Q: What does RPA, on RPBE's structures give for the (110) facet of δ-NiIn (Pm-3m)?
A: The E_ads(H) from the RPA is -0.20 eV, the E_ads^RPA(CO) is -0.83 eV and the RPA relative adsorption energy Ead(H) − Ead(CO) is 0.64 eV.

Task: estimate the RPA, on RPBE's structures result for the (11-20) surface of NiPtSn (P63/mmc) (sites: 1).
Answer: E_ads(H) from the RPA -0.33 eV